Compound & Symmetry & Case & Theory & Result & experiment \\
\hline
C2 O6 Sr1 Zn1 & R$\bar{3}$, rhombohedral & valence-band holes & HSE06 + SOC & S at carrier concentration 1e+18 cm⁻³ and T = 900 K 861 uV/K; S at carrier concentration 1e+19 cm⁻³ and T = 900 K 663 uV/K; S at carrier concentration 1e+20 cm⁻³ and T = 900 K 464 uV/K; S at carrier concentration 1e+21 cm⁻³ and T = 900 K 267 uV/K & - \\
cubic AlP & - & +3.6% strain along the [111] axis, no transverse cell relaxation & LDA & lowest zone-centre optic mode frequency (negative when imaginary) 413.2 cm⁻¹; mean high-frequency relative permittivity 8.425; n$_∞$ (orientational average) 2.903; refractive index difference n$_e$ − n$_o$ 0.047 & unstrained AlP (sphalerite, F-43m): electronic permittivity = 7.5 (derived from refractive index measurements); unstrained AlP (zincblende, F-43m): refractive index = 3 (300 K) \\
Cs1 Rb1 S1 Si1 Te2 & C2/m, monoclinic & - & r²SCAN+rVV10 & size of the Rb NMR quadrupolar coupling C$_Q$ 10.1 MHz; frequency of the uppermost Rb NQR line 5.09 MHz; main component V$_{zz}$ of the EFG tensor at Si -2.25 ×10²¹ V/m²; Si-site field-gradient asymmetry parameter 0.95; main component V$_{zz}$ of the EFG tensor at S -13.1 ×10²¹ V/m²; S-site field-gradient asymmetry parameter 0.52 & - \\
Np1 Po2 Rb1 & R$\bar{3}$m, rhombohedral & - & r²SCAN+rVV10 & cohesive energy E$_c$ 3.82 eV/atom; density 7.43 g/cm3 & - \\